First-principles data

According to r2SCAN, a neutral vacancy on the S sublattice in AlHg2CuS4 (I-4, no. 82) (in the sulfur-rich limit) has a defect formation energy of 2.08 eV.
According to PET-OMat-S (machine-learned potential), neutral Au on the Br site in AuBa2O2Br (R-3m, no. 166) (relative to the pure elements, supercell of 24 atoms) has a defect formation energy of 3.18 eV.
At the r2SCAN level, neutral B in an interstitial position in GaPtSc (P-6m2, no. 187) (relative to the pure elements, supercell of 36 atoms) (remark: doubtful: the cells may differ in a second way, such as a distortion that only some of them made, so their differences needn't come from the stated change) shows a defect formation energy of -0.13 eV.
At the r²SCAN+rVV10 level, a neutral vacancy on the Cd sublattice in In4CdAs4Se (R3m, no. 160) (in the cadmium-rich limit) shows a defect formation energy of 2.42 eV.
According to r2SCAN, a neutral vacancy on the Cu sublattice in SnCu3 (Cmcm, no. 63) (Wyckoff site 8g, x = 0.25, y = 0.86, z = 0.25, copper-rich environment) has a defect formation energy of 0.29 eV.
According to PBEsol, a neutral vacancy on the Y sublattice in Cu2YAs2 (P-3m1, no. 164) (relative to the pure elements, supercell of 30 atoms) has a defect formation energy of 4.94 eV.
According to r2SCAN, a neutral Nb vacancy in C40 NbSi2 (P6222) (Nb-rich) has a defect formation energy of 4.07 eV.
According to r2SCAN, neutral O in an interstitial position in ordered GeS0.25Te0.75 (Cm, no. 8) (relative to the pure elements, supercell of 32 atoms) has a defect formation energy of -0.75 eV.
At the r2SCAN level, neutral Sn on the Si site (site 3 of 13) in ordered Sn0.1875Si0.8125 (Cm, no. 8) (supercell of 48 atoms, under tin-rich conditions) (remark: doubtful: it includes the strain energy of another functional's geometry) shows a defect formation energy of 0.25 eV.
According to optB88-vdW, neutral Au on the Sb site in In2Au4SbBi (I4/mmm, no. 139) (relative to the pure elements, supercell of 32 atoms) (remark: doubtful: it includes the strain energy of another functional's geometry) has a defect formation energy of 0.29 eV.
According to r²SCAN+SOC, a neutral vacancy on the N sublattice (next to 3 Ge and 1 Si) in HfGe3Si2N8 (R3m, no. 160) (relative to the pure elements, supercell of 28 atoms) (remark: doubtful: it includes the strain energy of another functional's geometry) has a defect formation energy of 3.95 eV.
At the r²SCAN+D3(BJ) level, neutral Al on the Sb site (site 4 of 6) in AlIn6PSb6 (P1, no. 1) (relative to the pure elements, supercell of 28 atoms) (remark: doubtful) shows a defect formation energy of 2.18 eV.